Simulation summary

Li2CeSnS4 in P2/m
functional: HSE06
calculated bandgap: 0.0 eV